Calculated properties

Calculations on the Ta-Mn-Pt compound TaMn4Pt15 (space group P4/mmm, No. 123) with r2SCAN meta-GGA yield an energy above hull of 8 meV/atom, a cohesive energy of 5.88 eV/atom, a states at Fermi level of 0.64 per eV per atom, an unenhanced Sommerfeld coefficient of 30.4 mJ/(mol K²), a density of 18.29 g/cm³ and a formation energy with spin-orbit coupling of -0.556 eV/atom.

Calculations on the Rh-Nb-Sn compound Rh2NbSn (space group I4/mmm, No. 139) with r2SCAN meta-GGA yield an energy above hull of 65 meV/atom, a cohesive energy of 5.64 eV/atom, a states at Fermi level of 0.56 per eV per atom, an unenhanced Sommerfeld coefficient of 5.32 mJ/(mol K²), a density of 10.75 g/cm³ and a formation energy with spin-orbit coupling of -0.496 eV/atom.

Calculations on GaIr2O6 (space group P321) with r2SCAN meta-GGA yield an energy above hull of 72 meV/atom, a cohesive energy of 4.94 eV/atom, a states at Fermi level of 0.47 per eV per atom, an unenhanced Sommerfeld coefficient of 9.90 mJ/(mol K²), a density of 9.95 g/cm³ and a formation energy with spin-orbit coupling of -1.172 eV/atom.

With r2SCAN meta-GGA, we obtain for the Y-Co-Ag compound Y2Co2Ag (space group Cmmm, No. 65) an energy above hull of 46 meV/atom, a cohesive energy of 4.28 eV/atom, a states at Fermi level of 0.38 per eV per atom, an unenhanced Sommerfeld coefficient of 4.45 mJ/(mol K²) and a density of 6.67 g/cm³.

Calculations on Ti2Ni2IrPtAl2 (space group P-4m2, No. 115) with r2SCAN meta-GGA yield an energy above hull of 0.0 meV/atom, a cohesive energy of 5.69 eV/atom, a states at Fermi level of 0.69 per eV per atom, an unenhanced Sommerfeld coefficient of 12.96 mJ/(mol K²), a density of 9.89 g/cm³ and a formation energy with spin-orbit coupling of -0.848 eV/atom.

Calculations on Ti2CuAu (space group P4/mmm) with r2SCAN meta-GGA yield an energy above hull of 50 meV/atom, a cohesive energy of 4.45 eV/atom, a states at Fermi level of 0.73 per eV per atom, an unenhanced Sommerfeld coefficient of 6.88 mJ/(mol K²), a density of 9.54 g/cm³ and a formation energy with spin-orbit coupling of -0.303 eV/atom.

With r2SCAN meta-GGA, we obtain for Mg2Ni2Sn (space group C2/c) an energy above hull of 59 meV/atom, a cohesive energy of 3.38 eV/atom, a states at Fermi level of 0.49 per eV per atom, an unenhanced Sommerfeld coefficient of 5.75 mJ/(mol K²), a density of 5.69 g/cm³ and a formation energy with spin-orbit coupling of -0.178 eV/atom.

With r2SCAN meta-GGA, we obtain for the barium nickel germanide BaNi2Ge2 (space group Cmcm, No. 63) an energy above hull of 0.0 meV/atom, a cohesive energy of 4.34 eV/atom, a states at Fermi level of 0.32 per eV per atom, an unenhanced Sommerfeld coefficient of 3.75 mJ/(mol K²) and a density of 6.47 g/cm³.